First-principles data

crystal, space group, system, method, remark, result
NaAgCuF6, "P42nm, No. 102", -, r²SCAN+U, -, energy above hull 64 meV/atom; density 4.45 g/cm³
YClBr2, "C2/m, No. 12", "sheet, 2 monolayers", r²SCAN+D3(BJ), -, cleavage energy 0.2 J/m²
ordered Mg0.5Zn0.5S, "P-4m2, No. 115", (001) in-plane biaxial strain of +1.5%, GGA-PBEsol, -, calculated smallest direct gap 2.433 eV
Ag3GeSe2S2, "C2, No. 5", -, r²SCAN, -, plasma frequency 2.19 eV; rms Fermi velocity 2.13 ×10⁵ m/s; resistivity times mean free path 23.6 ×10⁻¹⁶ Ω m²; lowest plasma frequency 2.09 eV; highest plasma frequency 2.27 eV; resistivity times mean free path along best axis 20.9 ×10⁻¹⁶ Ω m²
MgCu2-type CaAl2, -, -, r²SCAN with the coupling to phonons, -, Sommerfeld coefficient γ in r2SCAN 3.85 mJ/(mol K²)
BaMg2Zr2O7, I4/mmm, -, r²SCAN, -, nearest neighbours (Zr–O) 2.08 Å; nearest neighbours (Mg–O) 2.11 Å; nearest neighbours (Ba–O) 2.96 Å
SrV2SbO8, "C2/m, No. 12", -, r²SCAN+U, -, interband ε2 (0.5 eV) 0.13; interband ε2 (0.75 eV) 0.71; interband ε2 (1 eV) 6.9; interband ε2 (1.25 eV) 3.6; interband ε2 (1.5 eV) 0.47; interband ε2 (2 eV) 0.36
Si0.8Tm0.2O1.9/4H-SiC insulator-semiconductor interface, -, -, dielectric-dependent PBE0, a learned potential made the glass; 4f levels left out, calculated insulator gap 8.407 eV
MgZrPdCu, "F-43m, No. 216", -, r²SCAN, -, interband ε2 (0.5 eV) 78; interband ε2 (0.75 eV) 36; interband ε2 (1 eV) 20; interband ε2 (1.25 eV) 14; interband ε2 (1.5 eV) 12; interband ε2 (2 eV) 12
CoNi2InC, P4/mmm, -, r²SCAN, -, absorption of a small sphere in water (400 to 700 nm) 17 μm²/μm³; absorption of a small sphere in water (700 to 1350 nm) 6.1 μm²/μm³
Cs3In2Sb3, Cmcm, 121Sb Mössbauer spectrum, r²SCAN+rVV10, -, mean isomer shift against InSb -0.11 mm/s
SrCu2O2, "I41/amd, No. 141", -, "HSE06, of the electrons alone, at long wavelengths", -, birefringence 0.042; refractive index 2.178
GeSe2, I-42d, -1.5% biaxial strain in the (110) plane, r²SCAN, -, volume 28 Å³ per atom
NaCl-type AmP, -, -, r²SCAN, -, colour CIELAB (L*) 62; colour CIELAB (a*) 5; colour CIELAB (b*) 1; colour CIELAB (C*) 5
HfTiSb, "P4/nmm, No. 129", -, r²SCAN, -, mean interband ε2 from 800 to 2500 nm 28
Ag2ZrBr6, "R-3, No. 148", -, r²SCAN+rVV10, -, exfoliation energy 13.3 meV/Å²; exfoliation energy 61 meV/atom; layer ionisation energy 6.62 eV; layer electron affinity 4.59 eV